Computed values

## RhCo2Sn [P4/mmm]
DFT-r2SCAN results
unit-cell volume (4 atoms): 56.64 Å³

## Ag2CsPS4 [I-42m]
DFT-PBEsol results
unit-cell volume (16 atoms): 373.1 Å³

## Au [Fm-3m]
revTPSS results
unit-cell volume: 68.00 Å³
number of atoms in the cell: 4

## SnAgZr [Pnma]
PET-OMAD-S (machine-learned potential) results
unit-cell volume (Z = 4): 241.6 Å³

## cubic GeTe
PBEsol+SOC results
unit-cell volume (Z = 4): 207.1 Å³

## BaAg2TiS4 [I222]
DFT (LDA) results
unit-cell volume: 352.4 Å³
number of formula units Z: 2

## Ir2Te2BrCl [Pmm2]
r²SCAN+rVV10 results
unit-cell volume: 146.6 Å³
number of formula units Z: 1
volume per atom: 24.44 Å³

## Ru2TaMg [Fm-3m]
DFT (LDA) results
unit-cell volume: 231.8 Å³
number of atoms in the cell: 16

## GaAl3As2PBi [Cm]
DFT-PBEsol results
unit-cell volume: 386.2 Å³
number of atoms in the cell: 16

## C10H7F3O3 [P-1]
r²SCAN+rVV10 results
unit-cell volume (Z = 2): 443.0 Å³

## Be(BF4)2 [Cc]
DFT-r2SCAN results
unit-cell volume: 546.9 Å³
number of atoms in the cell: 44

## CrCoB3 [Cmcm]
DFT-r2SCAN results
unit-cell volume: 153.4 Å³
number of atoms in the cell: 20